{"formula": "CN₃V₂Zr₂", "sg": "Pm", "xc": "DFT-r2SCAN", "conventional cell volume [Å³]": 84.55, "number of formula units Z": 1, "volume per atom [Å³]": 10.57}
{"formula": "ordered PbWS₁.₅Se₂.₅", "sg": "P3m1", "xc": "r2SCAN+rVV10", "unit cell volume (12 atoms) [Å³]": 276.4}